Computed values

HfTiAg (P4/nmm) | WC | density of states within about 0.2 eV of the Fermi level 1.040 states/eV per atom